DFT results

DFT-LDA gives rhombohedral dicalcium nitride [#166] a cell volume (hexagonal axes, 9 atoms) of 197.5 Å³. MACE-MPA-0+D3(BJ) (machine-learned potential) gives monoclinic HfTi3O8 [#12] a unit cell volume of 263.4 Å³ and a number of formula units Z of 2. r2SCAN+rVV10 gives monoclinic Zn2PdIrS5 [#6] a cell volume of 662.0 Å³, a number of atoms in the cell of 36 and a volume per atom of 18.39 Å³. MACE-MPA-0 (machine-learned potential) gives monoclinic CoCu5 [#10] a cell volume V (6 atoms) of 70.98 Å³ and a volume per atom of 11.83 Å³.